First-principles data

NbFeBa2O6 [Fm-3m] by PET-OMat-S (machine-learned potential) (remark: not the ground state) -> unit cell volume 554.8 Å³, number of formula units Z 4
Y6Bi5Te [C2/m] by r2SCAN+rVV10 -> unit cell volume (24 atoms) 739.2 Å³
AlTe [P-3m1] by LDA -> unit cell volume 119.0 Å³, number of formula units Z 2
GaCd2AgO4 [C2] by PBEsol -> unit cell volume 237.3 Å³, number of formula units Z 2
TiW2Si2C5 [P3m1] by r2SCAN -> unit cell volume (10 atoms) 119.4 Å³, volume per atom 11.94 Å³
AlCu2Ag [Pmmn] by r2SCAN -> unit cell volume 108.8 Å³, number of formula units Z 2
Li2BaSnO4 [I-42m] by rigid-ion Morse (force field) -> unit cell volume 222.4 Å³, number of atoms in the cell 16, volume per atom 13.90 Å³
Sn3Ge3Se2Te4 [Cm] by PET-OMat-S (machine-learned potential) -> unit cell volume (Z = 2) 703.8 Å³
AlIn2B3P3Sb3 [P31m] by r2SCAN+D3(BJ) -> unit cell volume 247.6 Å³, number of formula units Z 1
TlCsP2S6 [Imm2] by PET-OMat-S (machine-learned potential) (remark: doubtful: it relaxed to a cell whose proportions differ from the given one's by over 8%) -> unit cell volume 638.8 Å³, number of atoms in the cell 20
Ga5Au [P-62m] by r2SCAN+SOC -> unit cell volume 107.2 Å³, number of formula units Z 1
Au2Ag [P-3m1] by PBEsol+D3(BJ) -> unit cell volume 49.34 Å³, number of formula units Z 1